First-principles data

[PBEsol+DMFT] Mo5Ti (space group Cmmm): electronic specific heat coefficient = 6.852 mJ/(mol K²)
[PBEsol+DMFT] NiRhP (space group F-43m): electronic specific heat coefficient = 4.029 mJ/(mol K²)